Computed values

Crystal	Space group	Theory	Result
monoclinic Ba4Ti4Ge5O22	C2/m	hybrid DFT (HSE06)	theoretical E_g^dir 4.07 eV; theoretical E_g^SOC 4.03 eV; mass density 5.18 g/cm3; formation energy with respect to competing phases 33 meV atom⁻¹
orthorhombic LaZn	Pmma	DFT (r2SCAN)	minimum La–Zn interatomic distance 3.18 Å